Calculations on trigonal CrNi2Ir (No. 152) with DFT-r2SCAN yield a largest atom-resolved magnetic moment of 2.41 Bohr magnetons, a saturation magnetic polarisation Js of 0.62 T, a Fermi-level spin polarization magnitude of 28 % and an energy advantage of parallel spin alignment over the best alternative arrangement of 44 meV per magnetic atom.